DFT results

formula, case, functional, remark, result
corundum Al2O3, "neutral O monovacancy, neutral", RPA+ on r2SCAN's orbitals, this method missed its lab check, formation energy relative to ½ O2(g) 7.51 eV
amorphous Si36.36N18.18O45.45, "substitutional Al on the Si site, site-mean value, Fermi energy at the valence band edge, chemical potentials set by face-centered cubic aluminum and by elemental silicon", r2SCAN meta-GGA, the same calculation in HSE06 failed its lab check in oxides; a learned potential made the glass, formation energy of the 0 charge state 1.62 eV; formation energy of the -1 charge state 2.03 eV
amorphous La40O60, "substitutional Ru on the La site, site-averaged, EF at VBM, referenced to hcp Ru and dhcp La", r2SCAN meta-GGA, the same calculation in HSE06 failed its lab check; a learned potential made the glass, formation energy of the +3 charge state 2.81 eV; formation energy of the +2 charge state 3.02 eV; formation energy of the +1 charge state 4.58 eV; formation energy of the 0 charge state 6.28 eV; formation energy of the -1 charge state 8.59 eV
amorphous HfAl2O5, "interstitial H, mean over sites, Fermi level at the valence band's top, against H2 molecules", HSE06 hybrid DFT, this method failed its lab check; a learned potential made the glass, formation energy of the +1 charge state -3.18 eV; formation energy of the -1 charge state 4.76 eV